Task: estimate the r²SCAN result for MnSrPF (space group P4/nmm).
Answer: rms displacement at 298 K (Sr, c) 0.089 Å, rms displacement at 298 K (Sr, perpendicular to c) 0.088 Å, rms displacement at 298 K (Mn, c) 0.091 Å, rms displacement at 298 K (Mn, perpendicular to c) 0.080 Å, rms displacement at 298 K (P, c) 0.086 Å and rms displacement at 298 K (P, perpendicular to c) 0.085 Å

Q: What does r²SCAN give for bismuth sulfate (space group C2/c)?
A: The rms displacement at 298 K (Bi, a) is 0.098 Å, the rms displacement at 298 K (Bi, b) is 0.098 Å, the rms displacement at 298 K (Bi, c) is 0.104 Å, the rms displacement at 298 K (S, a) is 0.092 Å, the rms displacement at 298 K (S, b) is 0.094 Å and the rms displacement at 298 K (S, c) is 0.099 Å.

Task: estimate the r2SCAN+rVV10 result for Sr6Te3Se2S (space group C2/m).
Answer: rms displacement at 298 K (Se, a) 0.099 Å, rms displacement at 298 K (Se, b) 0.098 Å, rms displacement at 298 K (Se, c) 0.099 Å, rms displacement at 298 K (S, a) 0.101 Å, rms displacement at 298 K (S, b) 0.103 Å and rms displacement at 298 K (S, c) 0.104 Å

Task: estimate the r²SCAN result for La3B2N4 (space group Immm).
Answer: rms displacement at 298 K (N, a) 0.087 Å, rms displacement at 298 K (N, b) 0.075 Å and rms displacement at 298 K (N, c) 0.069 Å